Computed values

crystal & space group & case & method & result \\
\hline
coldwellite (Pd$_{3}$Ag$_{2}$S) & - & Pd 3d XPS peak, reference: palladium, in space group 225 & DFT (r2SCAN) & binding energy with respect to E$_{F}$ 336.18 eV; shift in binding energy 1.10 eV; initial-state component of the XPS chemical shift 0.48 eV; final-state part of the XPS binding energy shift 0.62 eV \\
Hf2Pd & Fd-3m & Pd 3d core level, reference: palladium, in space group 225 & DFT (r2SCAN) & binding energy with respect to E$_{F}$ 337.22 eV; shift in binding energy 2.14 eV; initial-state component of the XPS chemical shift 1.63 eV; final-state part of the XPS binding energy shift 0.51 eV \\
Zr5Ge3 & P63/mcm & Ge 3d5/2 core level & hybrid DFT (HSE06) & binding energy with respect to E$_{F}$ 28.25 eV \\
rock-salt TiN & Fm$\bar{3}$m & N 1s XPS peak & hybrid DFT (HSE06) & binding energy with respect to E$_{F}$ 397.01 eV \\